Computed values

Task: estimate the LAK result for Ba2SrNa in F-43m.
Answer: unit cell volume (16 atoms) 930.6 Å³ and volume per atom 58.16 Å³